Computed values

| crystal | symmetry | functional | relative change in cell volume on going from DFT to auxiliary-field QMC [%] |
|---|---|---|---|
| BN | F-43m | AFQMC on the volume (against r²SCAN) | -0.3 |
| SiB4CO6 | F-43m | AFQMC on the volume (against r²SCAN) | -0.1 |